DFT results

Within r2SCAN with spin-orbit coupling, self-consistent, Mn4Os2Zn2C (space group P4/mmm) is found to have a magnetic anisotropy constant K (r²SCAN, self-consistent) of -21.62 MJ/m³ and a magnetocrystalline anisotropy energy (MAE) per magnetic atom from self-consistent r²SCAN calculations of -3.896 meV.